First-principles data

compound, space group, method, result
Sn2YBa3O9, "P-3m1, no. 164", hybrid DFT (HSE06), calculated band gap in one spin channel 4.70 eV
PtPbO4, "I4_1md, no. 109", SevenNet-l3i5 (machine-learned potential), softest optical mode frequency at q = 0 (negative if unstable) -30.39 cm⁻¹
Be(0001)/Zr-ended ZrB2(0001), -, r²SCAN+rVV10, interface separation energy 4.10 J/m^2; W_adh (upper limit 2 × metal surface energy) 3.99 J/m^2; contact angle θ 0 degrees; interfacial distance 2.27 Å
Ga0.1875In0.8125As/In0.5625Al0.4375As0.75Sb0.25 interface grown on In0.875Al0.125As(001), -, HSE06 + SOC, CBO (In0.5625Al0.4375As0.75Sb0.25 − Ga0.1875In0.8125As) 0.582 eV; VBO (Ga0.1875In0.8125As − In0.5625Al0.4375As0.75Sb0.25) 0.00374 eV; calculated band gap Eg of Ga0.1875In0.8125As 0.351 eV; calculated band gap Eg of In0.5625Al0.4375As0.75Sb0.25 0.936 eV